With DFT-r2SCAN, we obtain for Bi₂Te (bismuth telluride) in P3̄m1 an E_form of -0.15 eV/atom. Calculations on LiSr₂Bi₂O₆ (lithium strontium bismuth oxide) in P2₁ with DFT-r2SCAN yield an E_form of -1.95 eV/atom.